DFT results

compound & symmetry & case & functional & remark & result \\
\hline
PbSn(AsO$_4$)$_2$ & C2/m, monoclinic & - & r²SCAN & - & mean electron mass 0.49 electron masses \\
Ir$_3$AlB & R-3m, rhombohedral & - & PBEsol & - & volume 13.4 Å³ per atom \\
Sr2AlO4 & I4/mmm & - & SevenNet-0 (machine-learned potential) & - & lowest optical phonon at the zone centre (negative if imaginary) 108.7 cm⁻¹ \\
CoSnTeO6 & P-31c & at 600 K & r2SCAN+U & - & lattice thermal conductivity 4.0 W/(m K); isotopically pure lattice thermal conductivity 4.0 W/(m K); lattice thermal conductivity in 100 nm grains 3.2 W/(m K); lattice thermal diffusivity 1.2 mm²/s; isochoric heat capacity 3.26 MJ/(m³ K); heat capacity weighted anharmonic linewidth percent of frequency 2.6 \\
Ti$_2$AlC(0001) [P6$_3$/mmc]/SiC(110) [F-43m] interface, coincidence cell 3 & - & - & r2SCAN+rVV10 & this method failed a lab check: work of separation & work of separation 4.50 J/m² \\
AgGaOS & P2$_1$/c, monoclinic & - & r2SCAN+SOC & The undoped crystal's own electrons and holes change the coefficient by 10 μV/K or more up to 10¹⁸ per cm³ at 900 K, and the second set's often at heavier doping and lower temperature too. Those values hang on the gap, and on giving electrons and holes the same relaxation time. r2SCAN usually makes a gap too narrow. HSE06 gives these bands a gap of 1.91 eV & undoped Seebeck coefficient (900 K) -475 μV/K \\
CaPdBi & - & (100) film, about 11 Å thick (on the ordered crystal's own axes), with Sb for the outermost Bi & HSE06 & - & density of states within about 0.2 eV of the Fermi level 0.270 states/eV per atom \\
Rb2InScS4 & P2/m & - & HSE06 & - & theoretical band gap 2.40 eV \\